{"formula": "C14H18Cl2N2O2", "sg": "P-1", "xc": "r²SCAN+rVV10", "principal component of the electric field gradient at the oxygen site [×10²¹ V/m²]": -14.9, "asymmetry parameter η of the O EFG tensor": 0.29, "O NQCC (absolute value) [MHz]": 9.24, "highest ν_NQR(O) [MHz]": 2.73, "principal component of the electric field gradient at the nitrogen site [×10²¹ V/m²]": -7.00, "asymmetry parameter η of the N EFG tensor": 0.36}
{"formula": "Ti2VPd8", "sg": "C2/m", "xc": "r²SCAN", "principal component of the electric field gradient at the titanium site [×10²¹ V/m²]": 0.62, "asymmetry parameter η of the Ti EFG tensor": 0.91, "Ti NQCC (absolute value) [MHz]": 3.70, "highest ν_NQR(Ti) [MHz]": 0.723, "principal component of the electric field gradient at the vanadium site [×10²¹ V/m²]": -0.65, "asymmetry parameter η of the V EFG tensor": 0.78}
{"formula": "MgCrV3S8", "sg": "R3m", "xc": "r²SCAN", "principal component of the electric field gradient at the magnesium site [×10²¹ V/m²]": -0.65, "asymmetry parameter η of the Mg EFG tensor": 0.00, "Mg NQCC (absolute value) [MHz]": 3.15, "highest ν_NQR(Mg) [MHz]": 0.944, "principal component of the electric field gradient at the chromium site [×10²¹ V/m²]": 0.11, "asymmetry parameter η of the Cr EFG tensor": 0.00}
{"formula": "C11H14O2S", "sg": "P2_1", "xc": "r²SCAN+rVV10", "principal component of the electric field gradient at the sulfur site [×10²¹ V/m²]": -18.3, "asymmetry parameter η of the S EFG tensor": 0.33, "S NQCC (absolute value) [MHz]": 30.7, "highest ν_NQR(S) [MHz]": 15.6}